DFT results

Ga4NPAs2 (P-4m2); r2SCAN; volume of the conventional unit cell: 150.7 Å³; number of atoms in the cell: 8
β-quartz SiO2; PET-MAD-S 1.6+D3(BJ) (machine-learned potential); unit cell volume: 122.3 Å³; number of formula units Z: 3
potassium sodium molybdenum fluoride (K2NaMoF6) (Fm-3m); PBE; volume of the conventional unit cell (Z = 4): 647.2 Å³
lead titanium oxide (PbTi2O5) (Pmmn); PBEsol; unit cell volume (16 atoms): 219.6 Å³
KPd2O3 (R-3m); r2SCAN; unit cell volume (hexagonal axes, Z = 6): 597.6 Å³; volume per atom: 16.60 Å³
intermetallic VCo (Pm-3m); LDA; cell volume (Z = 1): 22.60 Å³
In2Ga2P3As (R3m); GFN1-xTB (tight binding); cell volume (hexagonal axes, 24 atoms): 582.3 Å³
Ru2Pt (R32); vdW-DF-C09; unit cell volume (hexagonal axes): 251.5 Å³; number of atoms in the cell: 18
TiZr3N4 (P4/mmm); WC; cell volume V: 91.14 Å³; number of formula units Z: 1
VMoN2 (Pmm2); PBEsol; conventional cell volume (4 atoms): 36.69 Å³
FeTiN2 (P4/nmm); r2SCAN; volume of the conventional unit cell: 75.76 Å³; number of atoms in the cell: 8; volume per atom: 9.470 Å³
strontium zirconium hafnium oxide (Sr2ZrHfO6) (Fm-3m); MACE-MPA-0 (machine-learned potential); volume of the unit cell: 579.4 Å³; number of formula units Z: 4; volume per atom: 14.48 Å³